DFT results

| Crystal | Space group | System | Functional | Average mercury–sulfur nearest-neighbour (NN) separation [Å] | Average cobalt–sulfur nearest-neighbour (NN) separation [Å] |
|---|---|---|---|---|---|
| Cu₂Hg₀.₇₅Co₀.₂₅SnS₄ | I4̄2m, tetragonal | chemically disordered alloy | r²SCAN | 2.56 | 2.31 |